{"compound": "Ga2AlAs3", "space_group": "Cm", "method": "GFN1-xTB (tight binding)", "relative energy vs. the Cmc21 ordering with 33% heteroatomic pairs [meV per atom]": -4.040}